DFT results

DFT (r2SCAN) gives a (110) slab of cesium niobium nitride CsNbN2 [Fd-3m, cubic] (half a layer of N termination above CsNbN) an E_surf of 1.3 J/m2.
r2SCAN+rVV10 predicts that Th3IrH4O4(001) surface [P4/mbm, tetragonal] (remark: perhaps lowered by a distortion) has an E_surf of 1.1 J/m2.
DFT (r2SCAN) predicts that the (111) surface of TaMnIrPt [Pmmm] (ending in TaMnIrPt over TaMnIrPt) has an E_surf of 2.1 J/m2.
DFT (r2SCAN) gives a (100) slab of lanthanum platinum germanide La2PtGe [P2_1/m, monoclinic] an E_surf of 0.7 J/m2.
r2SCAN+U+rVV10 gives a (110) slab of lithium nickel titanium oxide Li4Ni3Ti5O16 [Cm, monoclinic] (remark: may be polar) an E_surf of 1.1 J/m2.
DFT (r2SCAN) gives a (100) slab of indium gallium fluoride InGaF4 [P2_1/c, monoclinic] an E_surf of 0.1 J/m2.
DFT (r2SCAN) gives a (20-1) slab of holmium rhodium germanide Ho2RhGe2 [C2/m, monoclinic] an E_surf of 1.1 J/m2.
DFT (r2SCAN) gives a (111) slab of lanthanum thorium cobalt boride LaThCo4B4 [F222, orthorhombic] (nonmagnetic calculation) an E_surf of 1.6 J/m2.
DFT (r2SCAN) predicts that Zr2BN(10-12) surface [P6_3/mmc, hexagonal] has an E_surf of 2.2 J/m2.
hybrid DFT (HSE06) gives a (010) slab of yttrium zinc selenide Y6ZnSe5 [C2/m, monoclinic] (film 6.1 angstroms in thickness) (remark: doubtful: it includes the strain energy of another functional's geometry) an E_surf of 0.9 J/m2.
MACE-MPA-0 (machine-learned potential) gives intermetallic Ti6Co7(10-11) surface [R-3m, rhombohedral] (film 8.1 angstroms in thickness) an E_surf of 2.3 J/m2.
r2SCAN+rVV10 predicts that a (121) slab of calcium tin telluride CaSn4Te5 [Imm2, orthorhombic] has an E_surf of 0.4 J/m2.
DFT (r2SCAN) predicts that Ba4Al2Te2S5(211) surface [P4/mbm, tetragonal] has an E_surf of 0.6 J/m2.
r2SCAN+rVV10 gives Li2SrSiSe4(100) surface [I-42m, tetragonal] an E_surf of 0.5 J/m2.
DFT (r2SCAN) gives a (0001) slab of manganese iron germanide Mn5FeGe3 [P6_3/mcm, hexagonal] an E_surf of 1.2 J/m2.
DFT (PBEsol) predicts that a (101) slab of rubidium hexachlorotellurate(IV) (Rb2TeCl6) [I4/m, tetragonal] (film 11.8 angstroms in thickness) has an E_surf of 0.1 J/m2.
DFT (r2SCAN) gives intermetallic MgPt7(211) surface [Fm-3m, cubic] an E_surf of 1.9 J/m2.
PET-OMat-S (machine-learned potential) gives a (100) slab of barium neodymium cobalt oxide BaNd2CoO5 [Immm, orthorhombic] (film 3.7 angstroms in thickness) an E_surf of 0.9 J/m2.
DFT (r2SCAN) gives the (100) surface of Pd5Ag3Au4 [P-4m2] an E_surf of 1.4 J/m2.
DFT (r2SCAN) predicts that intermetallic Ti4MnGaAl2(120) surface [Pmmm, orthorhombic] has an E_surf of 2.0 J/m2.
r2SCAN+D3 predicts that a (01-12) slab of strontium zinc tantalum oxide Sr2ZnTaO6 [R-3, rhombohedral] has an E_surf of 1.1 J/m2.
r2SCAN+rVV10 gives a (100) slab of beryllium zinc sulfide BeZn3S4 [I-42m, tetragonal] (film 7.8 angstroms in thickness) an E_surf of 1.7 J/m2.
DFT (r2SCAN) gives Ho2PSe(001) surface [Pmmn, orthorhombic] an E_surf of 0.9 J/m2.
DFT (PBEsol) gives CuAsTe(011) surface [Pnma, orthorhombic] an E_surf of 0.4 J/m2.